Computed values

r²SCAN run on LiPdAl2 [Fm-3m, cubic] finished: volume of the unit cell (16 atoms) = 223.9 Å³
r²SCAN+rVV10 run on Sc3Te2Se2 [C2/m, monoclinic] finished: unit cell volume = 350.6 Å³, number of atoms in the cell = 14
PET-MAD-S 1.6 (machine-learned potential) run on IrTe2 (iridium ditelluride) [Pa-3, cubic] finished: cell volume V = 278.1 Å³, number of atoms in the cell = 12
r²SCAN run on Y6WO12 [R-3] finished: volume of the conventional unit cell (hexagonal axes, Z = 3) = 769.5 Å³
r²SCAN+rVV10 run on HgAsF6 [R-3, rhombohedral] finished: volume of the conventional unit cell (hexagonal axes, Z = 3) = 342.0 Å³
MACE-MPA-0 (machine-learned potential) run on ZnSnO3 (zinc metastannate) [Pnma, orthorhombic] finished: unit cell volume = 229.4 Å³, number of formula units Z = 4
GGA-PBEsol run on BaAg2P2 [I4/mmm, tetragonal] finished: cell volume = 203.4 Å³, number of atoms in the cell = 10
GGA-PBE run on Ca2Se [R-3m, rhombohedral] finished: cell volume V (hexagonal axes, 18 atoms) = 589.1 Å³
r²SCAN+rVV10 run on K3Ce2VS6 [C2/m, monoclinic] finished: cell volume (24 atoms) = 603.6 Å³
LDA run on YGaAs2 [P-4m2, tetragonal] finished: unit-cell volume = 107.4 Å³, number of formula units Z = 1, volume per atom = 26.85 Å³
r²SCAN+rVV10 run on Pd4PbSb2As [Imm2] finished: cell volume = 316.3 Å³, number of atoms in the cell = 16
r²SCAN+rVV10 run on pyrochlore lutetium pyrogermanate finished: unit-cell volume (88 atoms) = 938.5 Å³, volume per atom = 10.66 Å³
PET-OMAD-S (machine-learned potential) run on CuAl2 (copper dialuminide) [P4/mmm, tetragonal] finished: unit cell volume (Z = 1) = 47.48 Å³
SevenNet-l3i5 (machine-learned potential) run on YTaO4 (yttrium tantalate) [Cmc21, orthorhombic] finished: unit cell volume (Z = 4) = 327.4 Å³
r²SCAN run on Ba3As2O8 [R-3m, rhombohedral] finished: unit cell volume (hexagonal axes, Z = 3) = 616.6 Å³
r²SCAN run on NbIrSn [F-43m] finished: volume of the unit cell = 238.8 Å³, number of formula units Z = 4
GGA-PBEsol run on Sn5C3 [I-42m, tetragonal] finished: volume of the unit cell (Z = 2) = 315.0 Å³
GGA-PBEsol run on Pb3HgS2Se2 [R3m, rhombohedral] finished: cell volume (hexagonal axes) = 612.7 Å³, number of atoms in the cell = 24
PW91 run on TiIrO4 [Cmmm, orthorhombic] finished: conventional cell volume = 130.1 Å³, number of atoms in the cell = 12
GGA-PBEsol run on Zn2GaAl2 [I4/mmm, tetragonal] finished: conventional cell volume (10 atoms) = 174.0 Å³, volume per atom = 17.40 Å³
r²SCAN run on TaNi6Ga [P-6m2, hexagonal] finished: cell volume = 92.28 Å³, number of atoms in the cell = 8, volume per atom = 11.53 Å³
GGA-PBEsol run on Fe4S3F5 [Cmcm, orthorhombic] (remark: not the ground state) finished: cell volume V = 678.3 Å³, number of formula units Z = 4
MACE-MPA-0 (machine-learned potential) run on TaFeRhZn [F-43m, cubic] finished: cell volume (16 atoms) = 224.7 Å³
r²SCAN run on MnNi4Al3 [Im-3m] finished: conventional cell volume (Z = 2) = 189.9 Å³, volume per atom = 11.87 Å³